Calculated properties

crystal, space group, case, expt., functional, remark, result
HgCl2·H2O, Cmc21, -, -, r2SCAN+rVV10, -, mean electron effective mass 0.49 m_e
CaZn2F6, P-31m, -, -, r²SCAN, -, mean Bader charge (Ca) 1.71 e; mean Bader charge (Zn) 1.51 e; mean Bader charge (F) -0.79 e
IrAsS, Pca2₁, T/K = 600, -, r²SCAN, -, median free path (heat carriers) 89 nm; median speed (heat carriers) 3.1 km/s; median lifetime (heat carriers) 27 ps
BaMnF4, Cmc21, "neutral Mn vacancy, Mn-rich", -, r2SCAN+U, -, formation energy 4.62 eV
Ni₂Ta₃, I4/mmm, "neutral Ta-site vacancy (V_Ta) (14-fold site), 25 atoms/cell", -, r²SCAN, -, density of states within about 0.4 eV of the Fermi level 0.758 states/eV per atom
Cd₃CaRb₄F₁₂, Im3̄m, -, -, r²SCAN, -, shear modulus 27.0 GPa; Young's modulus 70.9 GPa; Poisson ratio 0.31; density 4.54 g/cm³; hydrostatic bulk modulus 62.8 GPa; universal anisotropy index 0.95
GaPoBr, P2₁/c, "Po-site vacancy (V_Po), at the allowed chemical potentials that minimize its formation energy", -, r2SCAN+rVV10 with HSE06 band edges, further charges may be stable, formation energy with Fermi level in mid gap 1.50 eV
PdScP(001) surface, Pnma, 14.9 Å thick film, -, BLYP, doubtful: it includes the strain energy of another functional's geometry, surface energy 1.28 J/m2
RbZnAs, P63/mmc, -, -, r2SCANh, -, calculated smallest direct gap 1.202 eV
GaMnCaSrO₅, C2, -, -, r2SCAN+U, -, mean on site force constant (Sr) 134 N/m; mean on site force constant (Ca) 125 N/m; mean on site force constant (Mn) 313 N/m; mean on site force constant (Ga) 365 N/m; mean on site force constant (O) 186 N/m
Zr₂MnLi₃Se₆, C2/m, -, -, r²SCAN, -, quadrupole coupling size (Zr) 6.89 MHz; highest NQR line (Zr) 2.06 MHz
NbLi₂OF₅, C2, -, "NbLi2OF5 (Li2ZrF6 type, P-31m): density = 3.8 g/cm³ (powder)", r²SCAN, -, energy above hull 23 meV/atom; cohesive energy 5.10 eV/atom; density 2.57 g/cm³
Chevrel-phase Mo₆SrSe₈, -, "substitutional P impurity at the Se site (P_Se) (3-fold site), 1 out of 16", -, r2SCAN+SOC, doubtful: it includes the strain energy of another functional's geometry, substitution energy 1.19 eV
Y2SnTe4, C2/m, at 300 K, -, r2SCAN+rVV10, -, frequency below which heat is carried in 100 nm grains (50%) 36 cm-1; frequency below which heat is carried in 100 nm grains (90%) 101 cm-1
NpInCaCl₆, P3̄1c, -, -, r2SCAN+U, -, magnetisation 0.16 T
V₂NbBaO₈, P3̄m1, -, -, r2SCAN+U, -, colour CIELAB (L*) 39; colour CIELAB (a*) -1; colour CIELAB (b*) -6; colour CIELAB (C*) 6